HSE06 run on GaN (gallium mononitride), complex formed by a manganese-for-gallium substitution and the nitrogen self-interstitial finished: binding energy (positive if they attract) (Mn_Ga(+1) + N_i(+1) → Mn_Ga–N_i(+2)) = 0.56 eV, binding energy (positive if they attract) (Mn_Ga(0) + N_i(+1) → Mn_Ga–N_i(+1)) = 1.04 eV, binding energy (positive if they attract) (Mn_Ga(-1) + N_i(+1) → Mn_Ga–N_i(0)) = 1.66 eV, binding energy (positive if they attract) (Mn_Ga(-1) + N_i(0) → Mn_Ga–N_i(-1)) = 1.27 eV
HSE06 run on SrO2 (strontium dioxide) (space group Cmcm), under uniaxial strain of +0.75% in the [001] direction finished: calculated band gap = 4.4 eV
PET-OMAD-S (machine-learned potential) run on Sr2Ag3AuAl6 (space group P-6m2) finished: shear modulus (Hill average) = 43.28 GPa, Young's modulus (Hill average) = 108.8 GPa, highest zone-centre vibration of the computed cell = 358.4 cm⁻¹, energy of mixing from SrAg2Al3 and SrAu2Al3 in the P6/mmm structure = -1.671 meV/atom, Poisson's ratio (Hill average) = 0.257, longitudinal speed of sound in a polycrystal = 4.678 km/s
r2SCAN run on PaMnAsO (space group P4/nmm) finished: magnetisation = 0.54 T, spin polarisation at Fermi level = -93 %
r2SCAN with HSE06 band edges run on MgGa4O7 (space group C2/c), lithium-for-magnesium substitution (remark: further charges may be stable) finished: unpaired electrons (charge 0) = 1, unpaired electrons (charge -1) = 0.00
r2SCAN run on La2GaP (space group Cmcm) finished: phonon-limited resistivity at 300 K = 89 μΩ cm
MACE-MPA-0 (machine-learned potential) run on CuIrSnSe4 (space group Imma) finished: formation energy = -0.3 eV per atom
r2SCAN+rVV10 run on amorphous As20Ge14Se66 (remark: a learned potential made the glass) finished: mean Born charge (As) = 1.62 e, mean Born charge (Ge) = 2.40 e, mean Born charge (Se) = -1.00 e